Task: estimate the rev-vdW-DF2 result for MgRh2Si (space group Cmcm).
Answer: DOS within ~0.4 eV of E_F 0.522 states/eV per atom

Q: What does r2SCAN-L give for silver replacing palladium (Ag_Pd) in In1 La2 Pd2 (space group P4/mbm, No. 127) (1 in 12)?
A: The DOS within ~0.4 eV of E_F is 0.685 states/eV per atom.

Q: What does r2SCAN+SOC give for a neutral gallium vacancy (V_Ga) in As1 Ga1 In1 N1 (space group Pmm2, No. 25) (32-atom cell)?
A: The DOS within ~0.4 eV of E_F is 0.192 states/eV per atom.

Task: estimate the WC result for palladium replacing nickel (Pd_Ni) (9-fold site) in a sheet of Ni2 Ta1 Te3 (1 in 12).
Answer: DOS within ~0.4 eV of E_F 0.603 states/eV per atom